| crystal | symmetry | theory | result |
|---|---|---|---|
| Cd₄SeSPo₂ | Aem2 | PET-MAD-S 1.6 (machine-learned potential) | unit cell volume 1027 Å³; number of formula units Z 4 |
| Y₄Ga₂O₉ | Pbcn | r²SCAN | unit cell volume 818.4 Å³; number of formula units Z 4 |
| PbHfF₆ | P3̄1c | HSE | unit cell volume (16 atoms) 309.8 Å³; volume per atom 19.36 Å³ |
| AgCuInGaTe4 | I-4 | r²SCAN | unit cell volume 487.5 Å³; number of atoms in the cell 16 |
| BaSrSn₂S₆ | P6̄m2 | MACE-MPA-0 (machine-learned potential) | unit cell volume (10 atoms) 261.4 Å³; volume per atom 26.14 Å³ |
| Ag₈Ga | I4/mmm | MACE-MPA-0 (machine-learned potential) | unit cell volume (18 atoms) 321.1 Å³ |
| Na₃Cu₃O₂Te | R3̄m | r²SCAN | unit cell volume (hexagonal axes, 27 atoms) 475.2 Å³ |
| MgSi₈As₁₀ | C2/m | r2SCAN+rVV10 | unit cell volume 819.3 Å³; number of atoms in the cell 38 |
| Sr₂Bi₂Se₅ | P3̄m1 | r2SCAN+rVV10 | unit cell volume (9 atoms) 267.5 Å³; volume per atom 29.72 Å³ |
| YAgSe2 | P-421m | r²SCAN | unit cell volume (8 atoms) 196.9 Å³ |
| BaSbAsO₆ | P312 | GGA-PBEsol | unit cell volume (Z = 1) 131.9 Å³; volume per atom 14.66 Å³ |
| Ti₂SSe₂Te | P3m1 | r2SCAN+rVV10 | unit cell volume 136.2 Å³; number of formula units Z 1 |
| Na₂SnP₄O₁₂ | P4/n | r²SCAN | unit cell volume 484.1 Å³; number of atoms in the cell 38 |
| BaSr2Zr2SnO9 | Cmmm | r²SCAN | unit cell volume 425.5 Å³; number of atoms in the cell 30 |
| spinel CuInSnS₄ | Imma | r2SCAN+rVV10 | unit cell volume (Z = 4) 575.1 Å³ |
| Ca₂CrTaO₆ | C2/m | GGA-PBEsol | unit cell volume 228.4 Å³; number of atoms in the cell 20; volume per atom 11.42 Å³ |
| WFe₄Ir | F4̄3m | r²SCAN | unit cell volume (24 atoms) 298.8 Å³; volume per atom 12.45 Å³ |
| CeC₃O₆H₃ | R3m | PET-OMat-S (machine-learned potential) | unit cell volume (hexagonal axes, 39 atoms) 424.3 Å³ |
| Ge4As3PSe4 | P1 | rVV10 | unit cell volume (Z = 1) 306.4 Å³ |
| CuPt-ordered GaAs₀.₅Sb₀.₅ | - | GGA-PBE | unit cell volume (hexagonal axes) 323.6 Å³; number of atoms in the cell 12 |
| LaYC₄ | Cmmm | PET-OMat-S (machine-learned potential) | unit cell volume 187.2 Å³; number of atoms in the cell 12 |
| Rb | Im-3m | SevenNet-0 (machine-learned potential) | unit cell volume 204.2 Å³; number of atoms in the cell 2 |
| Pb₃CdSnTe₅ | R3m | GGA-PBEsol | unit cell volume (hexagonal axes) 947.5 Å³; number of formula units Z 3; volume per atom 31.58 Å³ |
| CuSbP₂ | I4̄2d | r2SCAN+rVV10 | unit cell volume 335.8 Å³; number of formula units Z 4; volume per atom 20.99 Å³ |